Calculated properties

With DFT (r2SCAN), we obtain for MnCu3 [I4/mmm] a 3d-projected local density of states at the Fermi level per eV per manganese atom of 0.27 and a 3d-projected local density of states at the Fermi level per eV per copper atom of 0.066.

Calculations on CrAm6Si2S14 [P3] with DFT (r2SCAN) yield a 3d-projected local density of states at the Fermi level per eV per chromium atom of 0.052, a 6d-projected local density of states at the Fermi level per eV per americium atom of 0.059, a 5f-projected local density of states at the Fermi level per eV per americium atom of 1.35, a 3p-projected local density of states at the Fermi level per eV per silicon atom of 0.008 and a 3p-projected local density of states at the Fermi level per eV per sulfur atom of 0.14.

Calculations on Ti3Pd2Al2 [#166] with DFT (r2SCAN) yield a 3d-projected local density of states at the Fermi level per eV per titanium atom of 0.51, a 4d-projected local density of states at the Fermi level per eV per palladium atom of 0.14 and a 3p-projected local density of states at the Fermi level per eV per aluminum atom of 0.14.

Calculations on Sr2CaPtO6 [#14] with DFT (r2SCAN) yield a 4d-projected local density of states at the Fermi level per eV per strontium atom of 0.067, a 3d-projected local density of states at the Fermi level per eV per calcium atom of 0.060, a 5d-projected local density of states at the Fermi level per eV per platinum atom of 1.31 and a 2p-projected local density of states at the Fermi level per eV per oxygen atom of 0.36.

With DFT (r2SCAN), we obtain for Ca3La2Ag4 [#164] a 3d-projected local density of states at the Fermi level per eV per calcium atom of 0.49, a 5d-projected local density of states at the Fermi level per eV per lanthanum atom of 1.39, a 4f-projected local density of states at the Fermi level per eV per lanthanum atom of 0.11 and a 4d-projected local density of states at the Fermi level per eV per silver atom of 0.045.

Calculations on Sc12HfAl3 [P4/mmm] with DFT (r2SCAN) yield a 3d-projected local density of states at the Fermi level per eV per scandium atom of 0.75, a 5d-projected local density of states at the Fermi level per eV per hafnium atom of 1.22 and a 3p-projected local density of states at the Fermi level per eV per aluminum atom of 0.16.

Calculations on Zr3MnRu2 [P4/mmm] with DFT (r2SCAN) yield a 4d-projected local density of states at the Fermi level per eV per zirconium atom of 0.37, a 3d-projected local density of states at the Fermi level per eV per manganese atom of 0.68 and a 4d-projected local density of states at the Fermi level per eV per ruthenium atom of 0.30.

With DFT (r2SCAN), we obtain for Ba3Pd2Ag7 [#166] a 5d-projected local density of states at the Fermi level per eV per barium atom of 0.87, a 4d-projected local density of states at the Fermi level per eV per palladium atom of 0.18 and a 4d-projected local density of states at the Fermi level per eV per silver atom of 0.066.

Calculations on Ti5Fe4Sb4 [R3m] with DFT (r2SCAN) yield a 3d-projected local density of states at the Fermi level per eV per titanium atom of 0.34, a 3d-projected local density of states at the Fermi level per eV per iron atom of 0.70, a 5s-projected local density of states at the Fermi level per eV per antimony atom of 0.004 and a 5p-projected local density of states at the Fermi level per eV per antimony atom of 0.049.

With r2SCAN+rVV10, we obtain for InSb4Te7 [#164] a 5s-projected local density of states at the Fermi level per eV per indium atom of 0.67, a 5p-projected local density of states at the Fermi level per eV per indium atom of 0.025, a 5s-projected local density of states at the Fermi level per eV per antimony atom of 0.041, a 5p-projected local density of states at the Fermi level per eV per antimony atom of 0.11, a 5s-projected local density of states at the Fermi level per eV per tellurium atom of 0.006 and a 5p-projected local density of states at the Fermi level per eV per tellurium atom of 0.23.

Calculations on LaScPd5Si2 [#123] with DFT (r2SCAN) yield a 5d-projected local density of states at the Fermi level per eV per lanthanum atom of 0.20, a 4f-projected local density of states at the Fermi level per eV per lanthanum atom of 0.034, a 3d-projected local density of states at the Fermi level per eV per scandium atom of 0.81, a 4d-projected local density of states at the Fermi level per eV per palladium atom of 0.16 and a 3p-projected local density of states at the Fermi level per eV per silicon atom of 0.36.

Calculations on WIrB4 [#187] with DFT (r2SCAN) yield a 5d-projected local density of states at the Fermi level per eV per tungsten atom of 0.39, a 5d-projected local density of states at the Fermi level per eV per iridium atom of 0.81 and a 2p-projected local density of states at the Fermi level per eV per boron atom of 0.13.

Calculations on NbNi3Pd2 [Cmmm] with DFT (r2SCAN) yield a 4d-projected local density of states at the Fermi level per eV per niobium atom of 0.67, a 3d-projected local density of states at the Fermi level per eV per nickel atom of 0.55 and a 4d-projected local density of states at the Fermi level per eV per palladium atom of 0.32.

With DFT (r2SCAN), we obtain for Y3ScAu2 [#26] a 4d-projected local density of states at the Fermi level per eV per yttrium atom of 0.92, a 3d-projected local density of states at the Fermi level per eV per scandium atom of 1.23 and a 5d-projected local density of states at the Fermi level per eV per gold atom of 0.074.

With DFT (r2SCAN), we obtain for NbVRh2 [P4/mmm] a 4d-projected local density of states at the Fermi level per eV per niobium atom of 0.77, a 3d-projected local density of states at the Fermi level per eV per vanadium atom of 1.16 and a 4d-projected local density of states at the Fermi level per eV per rhodium atom of 0.36.

Calculations on HfCo2Pd [#123] with DFT (r2SCAN) yield a 5d-projected local density of states at the Fermi level per eV per hafnium atom of 0.22, a 3d-projected local density of states at the Fermi level per eV per cobalt atom of 0.74 and a 4d-projected local density of states at the Fermi level per eV per palladium atom of 0.059.

With DFT (r2SCAN), we obtain for La3IrAl3Si2 [#189] a 5d-projected local density of states at the Fermi level per eV per lanthanum atom of 0.48, a 4f-projected local density of states at the Fermi level per eV per lanthanum atom of 0.047, a 5d-projected local density of states at the Fermi level per eV per iridium atom of 0.23, a 3p-projected local density of states at the Fermi level per eV per aluminum atom of 0.17 and a 3p-projected local density of states at the Fermi level per eV per silicon atom of 0.073.

With DFT (r2SCAN), we obtain for ZrMn6Fe6 [#8] a 4d-projected local density of states at the Fermi level per eV per zirconium atom of 0.64, a 3d-projected local density of states at the Fermi level per eV per manganese atom of 0.35 and a 3d-projected local density of states at the Fermi level per eV per iron atom of 0.43.

Calculations on Mg2HfIn4 [#65] with DFT (r2SCAN) yield a 5d-projected local density of states at the Fermi level per eV per hafnium atom of 1.00, a 5s-projected local density of states at the Fermi level per eV per indium atom of 0.052 and a 5p-projected local density of states at the Fermi level per eV per indium atom of 0.26.

With DFT (r2SCAN), we obtain for CaY2Rh3 [#123] a 3d-projected local density of states at the Fermi level per eV per calcium atom of 0.19, a 4d-projected local density of states at the Fermi level per eV per yttrium atom of 0.32 and a 4d-projected local density of states at the Fermi level per eV per rhodium atom of 0.30.

Calculations on AgMo6Se8 [R-3] with DFT (r2SCAN) yield a 4d-projected local density of states at the Fermi level per eV per silver atom of 0.078, a 4d-projected local density of states at the Fermi level per eV per molybdenum atom of 1.04 and a 4p-projected local density of states at the Fermi level per eV per selenium atom of 0.42.

Calculations on Co3Pd3Pt2 [#65] with DFT (r2SCAN) yield a 3d-projected local density of states at the Fermi level per eV per cobalt atom of 0.64, a 4d-projected local density of states at the Fermi level per eV per palladium atom of 0.37 and a 5d-projected local density of states at the Fermi level per eV per platinum atom of 0.44.

Calculations on Y4PtSe2S [P2/m] with DFT (r2SCAN) yield a 4d-projected local density of states at the Fermi level per eV per yttrium atom of 0.75, a 5d-projected local density of states at the Fermi level per eV per platinum atom of 0.11, a 4p-projected local density of states at the Fermi level per eV per selenium atom of 0.093 and a 3p-projected local density of states at the Fermi level per eV per sulfur atom of 0.049.

With r2SCAN+rVV10, we obtain for La3HfSe6 [#58] a 5d-projected local density of states at the Fermi level per eV per lanthanum atom of 0.35, a 4f-projected local density of states at the Fermi level per eV per lanthanum atom of 0.079, a 5d-projected local density of states at the Fermi level per eV per hafnium atom of 0.62 and a 4p-projected local density of states at the Fermi level per eV per selenium atom of 0.032.